{"formula": "uranium ruthenium carbide (U₂RuC₂)", "sg": "I4/mmm", "xc": "r2SCAN", "molar heat capacity at constant volume at 50 K [J/(mol K)]": 33.0, "molar heat capacity at constant volume at 100 K [J/(mol K)]": 63.0, "molar heat capacity at constant volume at 200 K [J/(mol K)]": 93.0, "molar heat capacity at constant volume at 298 K [J/(mol K)]": 107.0, "molar heat capacity at constant volume at 600 K [J/(mol K)]": 119.5, "molar heat capacity at constant volume at 1000 K [J/(mol K)]": 123.0}
{"formula": "Cu₂LaO₂S₂Y", "sg": "P4mm", "xc": "r2SCAN", "molar heat capacity at constant volume at 50 K [J/(mol K)]": 55.2, "molar heat capacity at constant volume at 100 K [J/(mol K)]": 107.2, "molar heat capacity at constant volume at 200 K [J/(mol K)]": 157.6, "molar heat capacity at constant volume at 298 K [J/(mol K)]": 176.8, "molar heat capacity at constant volume at 600 K [J/(mol K)]": 193.6, "molar heat capacity at constant volume at 1000 K [J/(mol K)]": 197.6}